Computed values

Within r²SCAN+rVV10 with HSE06 band edges, a bromine-on-selenium substitution in monoclinic Bi$_{2}$Se$_{3}$ (C2/m) (4i site at (0.43, 0, 0.14), under the growth conditions most favorable for the defect) is found to have a formation energy with Fermi level at valence band top (charge +1) of -0.15 eV and a formation energy with Fermi level at valence band top (charge 0) of 0.69 eV.